| Crystal | Symmetry | Method | Result |
|---|---|---|---|
| Ge-I | - | PBE | unit-cell volume 191.0 Å³; number of atoms in the cell 8 |
| potassium rubidium beryllium arsenide K3RbBeAs2 | R3m | r2SCAN+D3(BJ) | unit cell volume (hexagonal axes) 722.4 Å³; number of atoms in the cell 21 |